formula; symmetry; method; unit cell volume (hexagonal axes, 48 atoms) [Å³]
Rb₃K₅H₈; #166; r²SCAN; 1166